| Formula | Symmetry | Method | Result |
|---|---|---|---|
| Cd2InKS2Se2 | Fmm2 | MACE-MPA-0 (machine-learned potential) | cell volume V 961.9 Å³; number of formula units Z 4 |
| BSe | F-43m | r²SCAN+rVV10 | unit cell volume 120.3 Å³; number of formula units Z 4; volume per atom 15.04 Å³ |